Compound	Space group	Case	Method	Remark	Energy of substitution [eV]
L10 NiPt	-	Cr substituting for Ni (Cr_Ni), sublattice concentration 1/16	MACE-MPA-0 (machine-learned potential)	-	-0.54
CaCu4P2	R-3m	Co substituting for Cu (6-fold site), 1 in 16	MACE-MPA-0 (machine-learned potential)	-	0.09
Ca2Cu3ZnGa4	P-4m2	Al substituting for Ga (site 3 of 3), 1 in 16	HSE06	doubtful: the cells may differ in a second way, such as a distortion that only some of them made, so their differences needn't come from the stated change	0.21
cubic CuRh2O4	-	P substituting for O (P_O), sublattice concentration 1/16	SevenNet-0 (machine-learned potential)	-	2.42
Ga5AlP5As	P3m1	N substituting for P (N_P) (site 1 of 5), sublattice concentration 1/15	PBEsol+D3	doubtful: it includes the strain energy of another functional's geometry	0.70
stannite-type Cu2HgSnTe4	-	Rh substituting for Sn (Rh_Sn), sublattice concentration 1/4	MS0	doubtful: it includes the strain energy of another functional's geometry	0.59
ordered Ta0.5Nb0.5MoC	P3m1	W substituting for Ta (W_Ta), sublattice concentration 1/4	PBEsol	-	0.96
Cu2GeS3	Imm2	Mn substituting for Ge (Mn_Ge), sublattice concentration 1/5	HSE06	doubtful: it includes the strain energy of another functional's geometry	-0.42
Pt2Si	I4/mmm	Bi substituting for Pt, 1 in 32	vdW-DF3-opt1	doubtful: it includes the strain energy of another functional's geometry	3.99
Ta3AlC2 MAX phase	-	vanadium substituting for Ta (3-fold site), sublattice concentration 1/24	HSE06	-	0.35
ZrP	R3m	Sb substituting for P (Sb_P) (site 2 of 2), sublattice concentration 1/14	AM05	doubtful: it includes the strain energy of another functional's geometry	2.76
weberite-type MgAg2GaF7	-	Br substituting for F (Br_F) (next to 1 Ga), sublattice concentration 1/28	r2SCAN-L	doubtful: it includes the strain energy of another functional's geometry	2.17
MgAg6Al	P4/mmm	Cd substituting for Al (Cd_Al), sublattice concentration 1/4	r²SCAN	-	-0.05
ilmenite-type CuVO3	R-3	Sb substituting for Cu (Sb_Cu), sublattice concentration 1/8	AM05	doubtful: it includes the strain energy of another functional's geometry	1.01
SrCaInN	Cmcm	Pb substituting for Ca (Pb_Ca), sublattice concentration 1/8	HSE06	-	1.79
V6GeSb	Pm-3	Si substituting for Ge (Si_Ge), sublattice concentration 1/4	HSE06	-	-0.39
wurtzite ZnTe	P6_3mc	Sn substituting for Te (Sn_Te), sublattice concentration 1/18	PET-OMAD-S+D3(BJ) (machine-learned potential)	-	2.49
TaNb2C2	R-3m	vanadium substituting for Nb, sublattice concentration 1/14	HSE06	-	0.38
ScAlO3 perovskite	-	Se substituting for O (Se_O) (site 2 of 2), sublattice concentration 1/24	LDA	doubtful: it includes the strain energy of another functional's geometry	8.01
ordered Sc0.6Al0.4N	R-3m	C substituting for N (C_N) (site 3 of 3), sublattice concentration 1/20	LDA	doubtful: it includes the strain energy of another functional's geometry	4.84
Cu3AsS4	Pmn21	Te substituting for Cu (site 2 of 2), 1 in 12	HSE06	doubtful: it includes the strain energy of another functional's geometry	3.70
Zr2AuAg	I4/mmm	Cd substituting for Ag (Cd_Ag), sublattice concentration 1/8	r2SCAN+SOC	doubtful: it includes the strain energy of another functional's geometry	-0.17
Ca2YPt9	C2/m	Sr substituting for Ca, 1 in 6	r2SCAN+D3(BJ)	doubtful: it includes the strain energy of another functional's geometry	0.39
zircon GdVO4	-	As substituting for O (As_O), sublattice concentration 1/24	PBEsol	-	7.05